crystal & symmetry & method & result \\
\hline
FeNiRhZn & F-43m & r2SCAN & absorption cross section per particle volume (C_abs/V) for a small sphere immersed in water, 400 to 700 nm 11 μm²/μm³; absorption cross section per particle volume (C_abs/V) for a small sphere immersed in water, 700 to 1350 nm 5.9 μm²/μm³ \\
Ta₃Ti₃C₅ & Cm & r2SCAN & formation enthalpy -0.91 eV per atom \\